Calculated properties

formula	space group	theory	unit cell volume (6 atoms) [Å³]
trigonal GaIn₂PSb₂	P3m1, #156	PBEsol	176.6